Calculated properties

- SrOsF6 (space group P-1, no. 2): DFT-r2SCAN effective electron mass at 20° to the [110] direction 46 m₀
- Bi2AlTe2BrCl4 (space group C2/c): r²SCAN+rVV10 electron m* (∥ b) 0.12 m₀, m_e* along c 0.25 m₀
- Cs2RbTiF6 (space group P-1, no. 2): r²SCAN+U effective electron mass at 2° to the [011] direction 12 m₀, electron effective mass at 9° from the normal to the bc plane 22 m₀, effective electron mass at 9° to the [01−1] direction 26 m₀
- K3PaO4 (space group Cmmm, no. 65): DFT-r2SCAN m_e* along c 3.0 m₀, electron m* (∥ b) 16 m₀, electron effective mass along the a axis 29 m₀
- Cs3Hg2CdF9 (space group P-3m1, no. 164): DFT-r2SCAN m_n* parallel to the (001) plane 0.40 m₀, m_e* along c 0.43 m₀
- C10H8CoN2S2 (space group C2/c): r²SCAN+rVV10 effective electron mass at 16° to the [10−1] direction 32 m₀, effective electron mass at 20° to the [101] direction 45 m₀, electron m* (∥ b) 48 m₀
- Na2BaOsO5 (space group Immm): DFT-r2SCAN electron m* (∥ b) 0.68 m₀, m_e* along c 1.9 m₀, electron effective mass along the a axis 2.1 m₀
- BaSrDyNbO6 (space group P-1, no. 2): DFT-r2SCAN effective electron mass at 3° to the [110] direction 0.60 m₀, conduction-band effective mass at 2° from the c axis 0.77 m₀, electron effective mass along [1−10] 3.6 m₀